{"compound": "TiNiCu", "space_group": "Pnma", "method": "r²SCAN", "quadrupole coupling size (Ni) [MHz]": 13.0, "highest NQR line (Ni) [MHz]": 6.59, "field gradient Vzz (Cu) [×10²¹ V/m²]": -1.39, "field gradient's asymmetry (Cu)": 0.07, "quadrupole coupling size (Cu) [MHz]": 7.41, "highest NQR line (Cu) [MHz]": 3.71}
{"compound": "Ca2Pd6Bi", "space_group": "C2/m", "method": "r²SCAN", "quadrupole coupling size (Bi) [MHz]": 277, "highest NQR line (Bi) [MHz]": 45.5}